Computed values

Compound	Symmetry	Theory	Remark	Result
NbV4Co	F-43m	AM05	another spin order may be lower	net magnetic moment 1.72 μB per formula unit
SnIrHf	F-43m	r²SCAN	-	net moment per formula unit 0.00 μB
orthorhombic LuFeO3	Pnma	optB86b-vdW	in its own antiferromagnetic order	magnetic moment per formula unit 0.00 μB
Mn5P2Te2	P-3m1	HSE	-	total magnetic moment 0.00 μB per formula unit
HfLu2O5	Cmcm	r²SCAN	-	magnetic moment per formula unit 0.00 μB
Ni2Pd5Ag3	Pm	DFT-LDA	another spin order may be lower	total magnetization per formula unit 1.65 μB
HgPbBaF6	Imm2	r²SCAN	-	total spin moment 0.00 μB/formula unit
Ru2FeCrTa2	C2/m	MS-B86bl	doubtful; another spin order may be lower	net magnetic moment 1.43 μB per formula unit